With MACE-MPA-0 (machine-learned potential), we obtain for MoCo2 (P63/mmc) a unit cell volume (Z = 4) of 145.3 Å³.

Calculations on MgZnSiO4 (I212121) with SevenNet-l3i5 (machine-learned potential) yield a unit cell volume of 328.9 Å³, a number of formula units Z of 4 and a volume per atom of 11.74 Å³.